MACE-MPA-0 (machine-learned potential) run on zinc-blende SnC in F-43m finished: cell volume = 128.5 Å³, number of atoms in the cell = 8
DFT (PBEsol) run on Ba1 Hf1 N2 in P4/nmm, no. 129 finished: cell volume (8 atoms) = 140.0 Å³
r2SCAN+rVV10 run on Cl4 Re1 S1 Te1 in I-4, no. 82 finished: cell volume = 1527 Å³, number of formula units Z = 8, volume per atom = 27.26 Å³
r2SCAN+rVV10 run on UO2Cl in C2/m finished: cell volume (Z = 4) = 305.6 Å³
DFT (PBEsol) run on Bi4 Nb1 Ta3 in C2, no. 5 finished: cell volume = 363.0 Å³, number of formula units Z = 2
DFT (PBE) run on Al1 In1 O6 Sc2 in R3, no. 146 finished: cell volume (hexagonal axes) = 341.4 Å³, number of atoms in the cell = 30
HSE06 hybrid DFT run on double perovskite Ba2YSbO6 in Fm-3m finished: cell volume (40 atoms) = 595.6 Å³
SevenNet-l3i5+D3(BJ) (machine-learned potential) run on Ba1 S5 Sr4 in I4/mmm, no. 139 finished: cell volume = 562.3 Å³, number of formula units Z = 2
MACE-MPA-0 (machine-learned potential) run on Cu3 Mn1 Pt4 in Pmmm, no. 47 finished: cell volume = 112.6 Å³, number of formula units Z = 1
MACE-MPA-0 (machine-learned potential) run on In2 Pd1 in I4/mcm, no. 140 finished: cell volume (Z = 4) = 253.5 Å³, volume per atom = 21.13 Å³
r2SCAN+rVV10 run on Al2 Co3 V1 in P4/mmm, no. 123 finished: cell volume = 69.24 Å³, number of atoms in the cell = 6, volume per atom = 11.54 Å³
DFT (PBEsol) run on Ba1 Se3 Si1 in C2/m, no. 12 finished: cell volume (20 atoms) = 553.9 Å³